Calculations on GaMn (Pm-3m) with DFT-PBEsol (remark: not the ground state) yield a cell volume of 26.50 Å³, a number of formula units Z of 1 and a volume per atom of 13.25 Å³.
With MACE-MPA-0 (machine-learned potential), we obtain for Fe2Pd8Ag (C2/m) a unit-cell volume (22 atoms) of 334.2 Å³ and a volume per atom of 15.19 Å³.
Calculations on CdSnSTe (P21/m) with WC yield a unit cell volume of 203.4 Å³ and a number of formula units Z of 2.
With DFT-HSE06, we obtain for AuIn2Ga (R3m) a conventional cell volume (hexagonal axes) of 283.5 Å³ and a number of formula units Z of 3.
With DFT-PBE, we obtain for HfTa2O7 (Ima2) a volume of the unit cell (40 atoms) of 503.6 Å³ and a volume per atom of 12.59 Å³.
With PET-MAD-S 1.6+D3(BJ) (machine-learned potential), we obtain for SrBiSe2F (P4/nmm) a volume of the conventional unit cell of 248.5 Å³, a number of formula units Z of 2 and a volume per atom of 24.85 Å³.
Calculations on 2H-SiC (P63mc) with SCAN yield a unit-cell volume of 41.24 Å³ and a number of atoms in the cell of 4.
With DFT-r2SCAN, we obtain for Y3Pd2Ga (P4/mmm) a cell volume of 131.4 Å³ and a number of formula units Z of 1.
Calculations on CsIrTe2 (R-3m) with SevenNet-l3i5 (machine-learned potential) yield a unit cell volume (hexagonal axes) of 372.9 Å³, a number of formula units Z of 3 and a volume per atom of 31.08 Å³.
Calculations on CsLa3Ni8Ge8 (P4/mmm) with DFT-r2SCAN yield a unit cell volume of 380.2 Å³ and a number of atoms in the cell of 20.
With DFT-PBEsol, we obtain for θ-TaN (P-6m2) a volume of the unit cell of 21.26 Å³ and a number of atoms in the cell of 2.
With DFT-PBEsol, we obtain for YNiSi (P4/nmm) a unit-cell volume of 103.4 Å³, a number of formula units Z of 2 and a volume per atom of 17.24 Å³.
With LDA+U, we obtain for BaPbTi2O6 (P4/mmm) a cell volume of 121.7 Å³ and a number of atoms in the cell of 10.
Calculations on K2Li2TiSe4 (C2/m) with DFT-HSE06 yield a unit cell volume (18 atoms) of 417.9 Å³.
Calculations on Mg5YAg6 (P2/m) with DFT-r2SCAN yield a unit cell volume of 230.3 Å³ and a number of atoms in the cell of 12.
With MACE-MPA-0 (machine-learned potential), we obtain for MoIrSi (P-62m) a volume of the unit cell (9 atoms) of 126.2 Å³.